When Na10O3Br4 (I4/mmm) is calculated with r²SCAN shifted to the HSE06 gap, the onset of direct absorption at 1 per μm is 3.43 eV, the calculated onset above band gap is 0.04 eV, the onset of direct absorption at 10 per μm is 5.30 eV, the direct absorption at 589 nm is 0.00 per μm and the efficiency of an ideal solar cell 0.5 μm thick by direct absorption is 1.5 %.
When Ag2S2O7 (P-1) is calculated with r²SCAN shifted to the HSE06 gap, the onset of direct absorption at 1 per μm is 5.28 eV, the calculated onset above band gap is 0.84 eV, the onset of direct absorption at 10 per μm is 7.46 eV, the direct absorption at 589 nm is 0.00 per μm and the efficiency of an ideal solar cell 0.5 μm thick by direct absorption is 0.0 %.
When BaCoCr2O8 (C2/m) is calculated with r²SCAN+U shifted to the HSE06 gap, the onset of direct absorption at 1 per μm is 2.99 eV, the calculated onset above band gap is 0.43 eV, the onset of direct absorption at 10 per μm is 3.22 eV, the direct absorption at 589 nm is 0.00 per μm and the efficiency of an ideal solar cell 0.5 μm thick by direct absorption is 4.2 %.
We ran r²SCAN shifted to the HSE06 gap on Ag2Nb4O11 (R-3c) and found that its onset of direct absorption at 1 per μm is 3.66 eV, its calculated onset above band gap is 0.09 eV, its onset of direct absorption at 10 per μm is 3.74 eV, its direct absorption at 589 nm is 0.00 per μm and its efficiency of an ideal solar cell 0.5 μm thick by direct absorption is 0.7 %.
When CsPu(SO4)2 (P-1) is calculated with r²SCAN shifted to the HSE06 gap, the onset of direct absorption at 1 per μm is 6.42 eV, the calculated onset above band gap is 2.63 eV, the onset of direct absorption at 10 per μm is 6.68 eV, the direct absorption at 589 nm is 0.00 per μm and the efficiency of an ideal solar cell 0.5 μm thick by direct absorption is 0.0 %.
We ran r²SCAN shifted to the HSE06 gap on BaBi(BF4)F6 (Pnma) and found that its onset of direct absorption at 1 per μm is 5.15 eV, its calculated onset above band gap is 0.24 eV, its onset of direct absorption at 10 per μm is 5.87 eV, its direct absorption at 589 nm is 0.00 per μm and its efficiency of an ideal solar cell 0.5 μm thick by direct absorption is 0.0 %.
When Na3LiPu2O6 (C2/m) is calculated with r²SCAN shifted to the HSE06 gap, the onset of direct absorption at 1 per μm is 2.98 eV, the calculated onset above band gap is 0.03 eV, the onset of direct absorption at 10 per μm is 3.09 eV, the direct absorption at 589 nm is 0.00 per μm and the efficiency of an ideal solar cell 0.5 μm thick by direct absorption is 4.7 %.
We ran r²SCAN+rVV10 shifted to the HSE06 gap on NbOF3 (P-1) and found that its onset of direct absorption at 1 per μm is 5.75 eV, its calculated onset above band gap is 0.30 eV, its onset of direct absorption at 10 per μm is 6.22 eV, its direct absorption at 589 nm is 0.00 per μm and its efficiency of an ideal solar cell 0.5 μm thick by direct absorption is 0.0 %.
When NaMgScCl6 (P-31c) is calculated with r²SCAN+rVV10 shifted to the HSE06 gap, the onset of direct absorption at 1 per μm is 5.58 eV, the calculated onset above band gap is 0.04 eV, the onset of direct absorption at 10 per μm is 5.67 eV, the direct absorption at 589 nm is 0.00 per μm and the efficiency of an ideal solar cell 0.5 μm thick by direct absorption is 0.0 %.
We ran r²SCAN+rVV10 shifted to the HSE06 gap on ordered SBr0.5Cl0.5 (P1) and found that its onset of direct absorption at 1 per μm is 2.98 eV, its calculated onset above band gap is 0.01 eV, its onset of direct absorption at 10 per μm is 3.34 eV, its direct absorption at 589 nm is 0.00 per μm and its efficiency of an ideal solar cell 0.5 μm thick by direct absorption is 4.8 %.
We ran r²SCAN+U shifted to the HSE06 gap on NaCoPaO4 (Imma) and found that its onset of direct absorption at 1 per μm is 4.56 eV, its calculated onset above band gap is 0.14 eV, its onset of direct absorption at 10 per μm is 4.98 eV, its direct absorption at 589 nm is 0.00 per μm and its efficiency of an ideal solar cell 0.5 μm thick by direct absorption is 0.0 %.
When alpha-CdP2O6 is calculated with r²SCAN shifted to the HSE06 gap, the onset of direct absorption at 1 per μm is 6.62 eV, the calculated onset above band gap is 0.55 eV, the onset of direct absorption at 10 per μm is 7.63 eV, the direct absorption at 589 nm is 0.00 per μm and the efficiency of an ideal solar cell 0.5 μm thick by direct absorption is 0.0 %.
We ran r²SCAN+rVV10 shifted to the HSE06 gap on NaMgSbCl6 (P-31c) and found that its onset of direct absorption at 1 per μm is 4.35 eV, its calculated onset above band gap is 0.11 eV, its onset of direct absorption at 10 per μm is 4.40 eV, its direct absorption at 589 nm is 0.00 per μm and its efficiency of an ideal solar cell 0.5 μm thick by direct absorption is 0.0 %.
When CsGaHP3O10 (P2/c) is calculated with r²SCAN shifted to the HSE06 gap, the onset of direct absorption at 1 per μm is 7.87 eV, the calculated onset above band gap is 0.86 eV, the onset of direct absorption at 10 per μm is 8.73 eV, the direct absorption at 589 nm is 0.00 per μm and the efficiency of an ideal solar cell 0.5 μm thick by direct absorption is 0.0 %.
We ran r²SCAN shifted to the HSE06 gap on Y5O4(SeO3)2Cl3 (C2/m) and found that its onset of direct absorption at 1 per μm is 5.78 eV, its calculated onset above band gap is 0.35 eV, its onset of direct absorption at 10 per μm is 5.98 eV, its direct absorption at 589 nm is 0.00 per μm and its efficiency of an ideal solar cell 0.5 μm thick by direct absorption is 0.0 %.
We ran r²SCAN shifted to the HSE06 gap on Na2Li2CeO4 (C2/m) and found that its onset of direct absorption at 1 per μm is 4.64 eV, its calculated onset above band gap is 0.31 eV, its onset of direct absorption at 10 per μm is 4.98 eV, its direct absorption at 589 nm is 0.00 per μm and its efficiency of an ideal solar cell 0.5 μm thick by direct absorption is 0.0 %.
We ran r²SCAN shifted to the HSE06 gap on CuSnTeO6 (C2/c) and found that its onset of direct absorption at 1 per μm is 3.51 eV, its calculated onset above band gap is 0.16 eV, its onset of direct absorption at 10 per μm is 3.60 eV, its direct absorption at 589 nm is 0.00 per μm and its efficiency of an ideal solar cell 0.5 μm thick by direct absorption is 1.2 %.
When C16H10CuN12 (P-1) is calculated with r²SCAN+rVV10 shifted to the HSE06 gap, the onset of direct absorption at 1 per μm is 3.54 eV, the calculated onset above band gap is 0.01 eV, the onset of direct absorption at 10 per μm is 4.99 eV, the direct absorption at 589 nm is 0.00 per μm and the efficiency of an ideal solar cell 0.5 μm thick by direct absorption is 1.1 %.
We ran r²SCAN shifted to the HSE06 gap on Ra2GeF8 (C2/m) and found that its onset of direct absorption at 1 per μm is 8.26 eV, its calculated onset above band gap is 0.27 eV, its onset of direct absorption at 10 per μm is 9.28 eV, its direct absorption at 589 nm is 0.00 per μm and its efficiency of an ideal solar cell 0.5 μm thick by direct absorption is 0.0 %.
We ran r²SCAN shifted to the HSE06 gap on K4UO5 (P-1) and found that its onset of direct absorption at 1 per μm is 4.60 eV, its calculated onset above band gap is 0.55 eV, its onset of direct absorption at 10 per μm is 4.96 eV, its direct absorption at 589 nm is 0.00 per μm and its efficiency of an ideal solar cell 0.5 μm thick by direct absorption is 0.0 %.
When CuZnP2O7 (C2) is calculated with r²SCAN shifted to the HSE06 gap, the onset of direct absorption at 1 per μm is 4.06 eV, the calculated onset above band gap is 0.10 eV, the onset of direct absorption at 10 per μm is 4.45 eV, the direct absorption at 589 nm is 0.00 per μm and the efficiency of an ideal solar cell 0.5 μm thick by direct absorption is 0.0 %.
We ran r²SCAN+rVV10 shifted to the HSE06 gap on Rb2(HTe)(SeH) (Pm) and found that its onset of direct absorption at 1 per μm is 3.52 eV, its calculated onset above band gap is 0.02 eV, its onset of direct absorption at 10 per μm is 4.16 eV, its direct absorption at 589 nm is 0.00 per μm and its efficiency of an ideal solar cell 0.5 μm thick by direct absorption is 1.2 %.
We ran r²SCAN+rVV10 shifted to the HSE06 gap on C12H9CdN3O4 (P-1) and found that its onset of direct absorption at 1 per μm is 4.23 eV, its calculated onset above band gap is 0.00 eV, its onset of direct absorption at 10 per μm is 4.25 eV, its direct absorption at 589 nm is 0.00 per μm and its efficiency of an ideal solar cell 0.5 μm thick by direct absorption is 0.0 %.
When Ba3Cu2F12 (Pnnm) is calculated with r²SCAN shifted to the HSE06 gap, the onset of direct absorption at 1 per μm is 3.19 eV, the calculated onset above band gap is 0.03 eV, the onset of direct absorption at 10 per μm is 3.70 eV, the direct absorption at 589 nm is 0.00 per μm and the efficiency of an ideal solar cell 0.5 μm thick by direct absorption is 1.9 %.